Task: estimate the r2SCAN+rVV10 result for monoclinic Cs4Hf3Se14 (C2/c).
Answer: calculated electronic band gap 1.89 eV

Task: estimate the WC result for tetragonal Al2GaN4Sc (P4mm).
Answer: calculated electronic band gap 0.68 eV

Q: What does PBEsol give for tetragonal CsRbSe (P4/nmm)?
A: The calculated electronic band gap is 1.83 eV.

Task: estimate the PBEsol0 result for orthorhombic AgCuIn2Se8Zn4 (Amm2).
Answer: calculated electronic band gap 2.08 eV

Q: What does HSE06@PBE give for rocksalt lithium iodide (+1.5% (001) biaxial strain, out-of-plane dimension fixed)?
A: The calculated electronic band gap is 5.23 eV.
Experiment gives unstrained LiI (Fm-3m) a band gap of 5.9 eV.

Q: What does HSE06 give for monoclinic IO4Ta2Te (Cm)?
A: The calculated electronic band gap is 1.00 eV.

Q: What does PBEsol give for tetragonal InN2Ti (P4/nmm) (superlattice with 2/2 periodicity)?
A: The calculated electronic band gap is 0.00 eV.

Task: estimate the HSE06 result for orthorhombic As2K2Pt (Cmcm).
Answer: calculated electronic band gap 0.87 eV